Simulation summary

rev-vdW-DF2 predicts that In1 Se1 Te1 Tl1 (Ima2) has a volume of the unit cell of 491.4 Å³ and a number of atoms in the cell of 16. r2SCAN+D3(BJ) predicts that Nb3VS10 (Pm) has a conventional cell volume (Z = 1) of 313.1 Å³. r²SCAN predicts that NiAs-type platinum monobismuthide (P6₃/mmc) has a unit cell volume (Z = 2) of 92.13 Å³. PBE predicts that tetragonal rutile stannic oxide has a volume of the conventional unit cell of 75.69 Å³, a number of atoms in the cell of 6 and a volume per atom of 12.62 Å³. PBE predicts that Gd1 K1 Te2 (R3̄m) has a unit cell volume (hexagonal axes, 12 atoms) of 442.3 Å³ and a volume per atom of 36.86 Å³. r²SCAN predicts that HfNbC2 (R3m) has a unit cell volume (hexagonal axes) of 145.6 Å³ and a number of formula units Z of 3. PBEsol predicts that As2 O8 Sr3 (R3̄m) has a unit cell volume (hexagonal axes) of 541.5 Å³ and a number of formula units Z of 3. r2SCAN-L predicts that K2MgZn2Se4 (C2/m) has a unit cell volume of 449.6 Å³ and a number of atoms in the cell of 18. PBEsol predicts that Ag4In3GaO8 (P-3m1) has a unit cell volume of 223.0 Å³ and a number of formula units Z of 1. r2SCAN+U gives magnesium molybdate (MgMoO₄) (F4̄3m) a unit cell volume of 622.8 Å³, a number of atoms in the cell of 24 and a volume per atom of 25.95 Å³. r2SCANh gives N27 Sc18 Y8 Zn1 (P3m1) a unit cell volume of 663.7 Å³ and a number of atoms in the cell of 54. r²SCAN predicts that As7 Mg6 Ni16 (Fm3̄m) has a unit-cell volume (116 atoms) of 1494 Å³.